Computed values

tetragonal CrZrVO6 [P42nm, no. 102] by r2SCAN+U => conventional cell volume (Z = 2) 193.7 Å³
triclinic Ba<sub>4</sub>Zn<sub>3</sub>Fe<sub>2</sub>Si<sub>3</sub>O<sub>16</sub> [P1] by HSE06 => volume of the unit cell 839.4 Å³, number of formula units Z 2
monoclinic Sr<sub>3</sub>CaNi<sub>2</sub>O<sub>6</sub> [Cm] by PBE+U => unit-cell volume 345.4 Å³, number of formula units Z 2
rhombohedral ZnInBiTe [R3m] by optPBE-vdW => unit cell volume (hexagonal axes, Z = 3) 425.8 Å³
rhombohedral cesium perchlorate (CsClO<sub>4</sub>) [R3m] by HSE06 => volume of the unit cell (hexagonal axes, Z = 3) 364.1 Å³, volume per atom 20.23 Å³
monoclinic Ta<sub>2</sub>Nb<sub>3</sub>WC<sub>4</sub> [Pm] by PET-MAD-S 1.6 (machine-learned potential) => unit-cell volume 126.4 Å³, number of atoms in the cell 10
monoclinic PbZn<sub>4</sub>HfO<sub>8</sub> [C2/m] by r2SCAN => cell volume V 336.3 Å³, number of formula units Z 2
monoclinic Cr<sub>3</sub>WB<sub>4</sub> [Pc] by PBEsol => unit cell volume 139.8 Å³, number of atoms in the cell 16
monoclinic Ru<sub>2</sub>Ir<sub>2</sub>Si<sub>3</sub>P [P2<sub>1</sub>/c] by r2SCAN => unit cell volume 435.5 Å³, number of atoms in the cell 32
RbWBr6 [C2/c] by r2SCAN+U+rVV10 => volume of the conventional unit cell (32 atoms) 987.2 Å³
orthorhombic La<sub>3</sub>Sb<sub>2</sub>S [Fddd] by r2SCAN+rVV10 => cell volume 3026 Å³, number of formula units Z 16
Sn5STe4 [R-3m] by N12 => unit cell volume (hexagonal axes) 893.3 Å³, number of atoms in the cell 30
hexagonal Zr<sub>3</sub>Ti<sub>3</sub>Sn<sub>2</sub>Ga [P-62m] by PET-OMat-S (machine-learned potential) => conventional cell volume 183.0 Å³, number of atoms in the cell 9
rhombohedral Zn<sub>2</sub>Cu<sub>3</sub>Ge [R-3m] by r2SCAN => conventional cell volume (hexagonal axes) 241.1 Å³, number of atoms in the cell 18
tetragonal EuFe<sub>4</sub>Si<sub>2</sub> [P4<sub>2</sub>/mnm] by PBE+U => cell volume V 195.9 Å³, number of formula units Z 2
orthorhombic CdHg<sub>2</sub>Se<sub>3</sub> [Cmc2<sub>1</sub>] by Stillinger-Weber (force field) => unit cell volume (24 atoms) 671.9 Å³, volume per atom 28.00 Å³
Hf3ZrNi4Ga2BiSb [C2] by r2SCAN => cell volume V (24 atoms) 431.6 Å³
trigonal SrPt<sub>2</sub>CuSi<sub>2</sub> [P-3m1] by r2SCAN => cell volume V (6 atoms) 108.9 Å³
Na2Sn2Se3 [I213] by r2SCAN+rVV10 => unit cell volume 738.4 Å³, number of atoms in the cell 28
orthorhombic AgBiSeCl2 [Cmcm, no. 63] by rev-vdW-DF2 => unit cell volume (20 atoms) 507.4 Å³
NaTl2Al3F12 [R-3m] by r2SCAN => conventional cell volume (hexagonal axes) 744.1 Å³, number of atoms in the cell 54
trigonal BaAcGaSi<sub>3</sub> [P3m1] by r2SCAN => unit cell volume 150.2 Å³, number of formula units Z 1
orthorhombic lead monoxide (PbO) [Cmce] by LDA => cell volume V 283.7 Å³, number of atoms in the cell 16
monoclinic W<sub>4</sub>MoS<sub>7</sub>Se<sub>3</sub> [Cm] by r2SCAN+D3(BJ) => cell volume V 565.2 Å³, number of formula units Z 2